Calculations on Ti₅Cr (space group P6̄2m) with SevenNet-0 (machine-learned potential) (remark: doubtful: it relaxed to a cell whose proportions differ from the given one's by over 8%) yield a bulk modulus of 125 GPa.
Calculations on TlGeTaO5 (space group Pna21) with r2SCAN yield a bulk modulus of 70 GPa.